{"compound": "GeSi3O8", "space_group": "Immm", "method": "RPBE+D3", "unit cell volume (24 atoms) [Å³]": 202.7}
{"compound": "ZrTi₃NbN₅", "space_group": "I4mm", "method": "PET-OMat-S (machine-learned potential)", "conventional cell volume (Z = 2) [Å³]": 210.4, "volume per atom [Å³]": 10.52}
{"compound": "MgMn₄S₆", "space_group": "R3̄", "method": "DFT (PBEsol)", "conventional cell volume (hexagonal axes) [Å³]": 502.5, "number of atoms in the cell": 33, "volume per atom [Å³]": 15.23}
{"compound": "Y4ZnAl3", "space_group": "Imm2", "method": "DFT (r2SCAN)", "unit cell volume [Å³]": 400.0, "number of atoms in the cell": 16}
{"compound": "YAgS₂", "space_group": "P3m1", "method": "DFT (r2SCAN)", "conventional cell volume [Å³]": 93.26, "number of atoms in the cell": 4}
{"compound": "InGaAlN₃", "space_group": "Cm", "method": "DFT (PBEsol)", "unit cell volume (Z = 2) [Å³]": 147.1}
{"compound": "Na₂TiIrO₆", "space_group": "P2₁/c", "method": "DFT (r2SCAN)", "cell volume (Z = 2) [Å³]": 216.8, "volume per atom [Å³]": 10.84}
{"compound": "Au2Ti6N5", "space_group": "P4/mmm", "method": "DFT (r2SCAN)", "volume of the conventional unit cell [Å³]": 156.3, "number of formula units Z": 1, "volume per atom [Å³]": 12.02}
{"compound": "CaNi₂O₄", "space_group": "Cmcm", "method": "PET-OMat-S (machine-learned potential)", "conventional cell volume (28 atoms) [Å³]": 290.7}
{"compound": "Li2MgPb", "space_group": "P63/mmc", "method": "DFT (PBEsol)", "unit-cell volume [Å³]": 177.1, "number of formula units Z": 2}
{"compound": "HfAg₃C", "space_group": "Pm3̄m", "method": "DFT-LDA", "unit-cell volume [Å³]": 76.86, "number of formula units Z": 1}
{"compound": "Cs", "space_group": "Fm-3m", "method": "PET-OMat-S (machine-learned potential)", "volume of the conventional unit cell [Å³]": 465.5, "number of atoms in the cell": 4}
{"compound": "BaSeO4", "space_group": "F-43m", "method": "DFT (PBEsol)", "cell volume [Å³]": 433.9, "number of atoms in the cell": 24, "volume per atom [Å³]": 18.08}
{"compound": "XeCl₂", "space_group": "I4/mmm", "method": "SevenNet-0+D3(BJ) (machine-learned potential)", "remark": "doubtful: it relaxed to a cell whose proportions differ from the given one's by over 8%", "cell volume V [Å³]": 252.1, "number of atoms in the cell": 6}
{"compound": "Y₂S₂Te", "space_group": "Immm", "method": "DFT (PBEsol)", "remark": "doubtful: it relaxed to a cell whose proportions differ from the given one's by over 8%", "unit cell volume (10 atoms) [Å³]": 291.4, "volume per atom [Å³]": 29.14}
{"compound": "La₃YAg₂", "space_group": "Pmc2₁", "method": "DFT (r2SCAN)", "unit cell volume [Å³]": 362.0, "number of formula units Z": 2}
{"compound": "CoW₃", "space_group": "Fm3̄m", "method": "MACE-MPA-0 (machine-learned potential)", "unit cell volume (16 atoms) [Å³]": 237.2, "volume per atom [Å³]": 14.82}
{"compound": "Rh₄P₄Se₃S", "space_group": "R3", "method": "PET-OMat-S (machine-learned potential)", "volume of the conventional unit cell (hexagonal axes) [Å³]": 586.8, "number of formula units Z": 3}
{"compound": "SrBiSbSnO₆", "space_group": "R3", "method": "DFT-LDA", "unit cell volume (hexagonal axes, 30 atoms) [Å³]": 449.8, "volume per atom [Å³]": 14.99}
{"compound": "antifluorite Mg₂Ge", "space_group": "Fm3̄m", "method": "DFT (PBEsol)", "cell volume V (12 atoms) [Å³]": 257.2}
{"compound": "chalcopyrite CuGaS2", "space_group": "I-42d", "method": "DFT-LDA", "unit cell volume (16 atoms) [Å³]": 285.9}
{"compound": "Ba₂SrAu", "space_group": "Pmmn", "method": "DFT (PBEsol)", "volume of the unit cell (8 atoms) [Å³]": 354.1}
{"compound": "MgSn₄Te₅", "space_group": "I4/m", "method": "DFT (r2SCAN)", "volume of the conventional unit cell [Å³]": 626.2, "number of formula units Z": 2, "volume per atom [Å³]": 31.31}
{"compound": "SrGd₂Fe₂O₇", "space_group": "Cmc2₁", "method": "r2SCAN+U", "unit cell volume (48 atoms) [Å³]": 600.0, "volume per atom [Å³]": 12.50}
{"compound": "Be₁₅MnS₁₆", "space_group": "I4̄3m", "method": "DFT (r2SCAN)", "conventional cell volume (64 atoms) [Å³]": 953.0}
{"compound": "V(PO4)(OH)", "space_group": "C2/c", "method": "r2SCAN+U", "unit cell volume [Å³]": 327.7, "number of atoms in the cell": 32}
{"compound": "ordered TlO₃Br₀.₅Cl₀.₅", "space_group": "R3m", "method": "BLYP", "cell volume V (hexagonal axes) [Å³]": 620.7, "number of atoms in the cell": 30}
{"compound": "CsPbBr₃", "space_group": "Amm2", "method": "PET-OMAD-S (machine-learned potential)", "cell volume V [Å³]": 782.8, "number of atoms in the cell": 20}
{"compound": "K₃SrCe₂S₆", "space_group": "C2/m", "method": "r2SCAN+rVV10", "cell volume (Z = 2) [Å³]": 665.0}
{"compound": "CsRb₂ReO₄", "space_group": "I4̄", "method": "hybrid DFT (HSE06)", "unit cell volume (16 atoms) [Å³]": 362.6}
{"compound": "Mg2AuAl", "space_group": "Fmmm", "method": "optPBE-vdW", "unit cell volume (Z = 4) [Å³]": 294.4}
{"compound": "Mg₆Zn₂N", "space_group": "Fm3̄m", "method": "r2SCAN-L", "unit cell volume (36 atoms) [Å³]": 612.2, "volume per atom [Å³]": 17.01}